C₇Si (P3m1) / PBEsol / unit cell volume (Z = 1): 54.10 Å³ / volume per atom: 6.763 Å³
TaWO₅ (Pmma) / PET-OMat-S (machine-learned potential) / conventional cell volume (14 atoms): 179.8 Å³
Ca₃Ag₂Ga (P4/mmm) / HISS / volume of the conventional unit cell: 156.4 Å³ / number of formula units Z: 1
HfMoP (P-62m) / PET-MAD-S 1.6 (machine-learned potential) / unit-cell volume (9 atoms): 141.3 Å³ / volume per atom: 15.70 Å³